Calculated properties

## Al1 H8 N4 Rb1 [No. 85]
r2SCAN+rVV10 results
electron occupation of the 4p subshell per rubidium atom: 6.0
occupied Rb 4p band center relative to the valence band maximum: -10.06 eV
electron occupation of the 3p subshell per aluminum atom: 1.0
occupied Al 3p band center relative to the valence band maximum: -3.47 eV
electron occupation of the 2p subshell per nitrogen atom: 4.5
occupied N 2p band center relative to the valence band maximum: -3.29 eV

## Cr1 O4 Sc1 [No. 70]
r2SCAN+U results
slope of ln(magnetic moment) vs. ln(volume): 0.57
bulk modulus: 156 GPa